CeTlP2Se6 (P2_1/c, #14) by r2SCAN+rVV10 -> electron density of states mass 17 m_e, effective density of conduction states at 300 K 1.8e+21 per cm³, distance to the next conduction band of its spin 0.00 eV, distance to the conduction bottom of the other spin 0.60 eV, hole density of states mass 21 m_e, effective density of valence states at 300 K 2.4e+21 per cm³
cubic GaN(110) on a hexagonal MoTe2(0001) substrate by r2SCAN+rVV10 with HSE06 band edges -> valence offset (film less substrate) -0.85 eV, conduction offset (film less substrate) 0.94 eV
Ta2WO8 (Cm) by DFT (PBEsol) -> reflectance at 589 nm 18.27 %, refractive index at 589 nm 2.492, extinction coefficient at 589 nm 0.046, refractive index at 193 nm 1.511, extinction coefficient at 193 nm 1.545
chalcopyrite AISe (I-42d, #122) by an optimally tuned hybrid (PBE-based, with a spin-orbit correction) -> computed excess of the least direct gap over the band gap, by the optimally tuned hybrid 0.00 eV
Sn4Au3Ba2Sb (P-4m2, #115) by DFT (r2SCAN) -> mean Bader basin volume (Ba) 28.0 Å³, mean Bader basin volume (Au) 29.1 Å³, mean Bader basin volume (Sn) 25.7 Å³, mean Bader basin volume (Sb) 30.8 Å³
GaZn5Zr6 (Immm, #71) by DFT (r2SCAN) -> resistivity times mean free path along worst axis 20.8 ×10⁻¹⁶ Ω m²
Ta2GaC MAX phase (P63/mmc) by Ziman's formula (on r2SCAN's electron-phonon coupling, with PBEsol's spin-orbit correction) -> rise of the phonon-limited resistivity with temperature at 300 K in r2SCAN, with any correction for spin-orbit coupling 0.390 % per K
HfZnF6 (R-3, #148) by DFT (r2SCAN) -> shear modulus 23.6 GPa, Young's modulus 44.7 GPa, Poisson ratio -0.05, density 5.13 g/cm³, hydrostatic bulk modulus 8.9 GPa, universal anisotropy index 4.5
IrTiSi (P-62m, #189) by DFT (r2SCAN) -> mean interband ε2 from 800 to 2500 nm 30
GaScLa2 (P2_1/m, #11) by DFT (r2SCAN) -> permittivity at 633 nm (ε1) -3.4, permittivity at 633 nm (ε2) 24
Y2CBi (R-3m, #166) by DFT (r2SCAN) -> field gradient Vzz (Y) 1.51 ×10²¹ V/m², field gradient's asymmetry (Y) 0.00, field gradient Vzz (C) 0.38 ×10²¹ V/m², field gradient's asymmetry (C) 0.00, field gradient Vzz (Bi) -79.3 ×10²¹ V/m², field gradient's asymmetry (Bi) 0.00
SnFeCa (P4/nmm, #129) by DFT (PBEsol) -> density of states within about 0.2 eV of the Fermi level 0.793 states/eV per atom, spin polarisation near the Fermi level -16.49 %, largest spin moment on one atom 2.424 μB, magnetocrystalline anisotropy (positive for an easy axis) -0.066 meV/atom, magnetocrystalline anisotropy per volume (positive for an easy axis) -0.476 MJ/m³, orbital moment of the most magnetic element 0.106 μB